Calculations on orthorhombic ZnSnN2 (Pna2_1, no. 33) (temperature: 300) with Boltzmann equation in r2SCAN+rVV10 yield a mean phonon thermal conductivity κ_ph at 300 K calculated using r2SCAN with van der Waals corrections of 48.1 W/(m K), a lowest principal lattice thermal conductivity at 300 K from the phonon Boltzmann equation with r2SCAN force constants of 47.18 W/(m K), a max/min LTC anisotropy at 300 K (DFT-r2SCAN + BTE) of 1.05, a mean relative spectral width of the phonon modes at 300 K from Boltzmann transport theory at the r²SCAN level of 0.38 % and a coherence fraction κ_C/(κ_P + κ_C) at 300 K from r2SCAN BTE calculations of 0.41 %.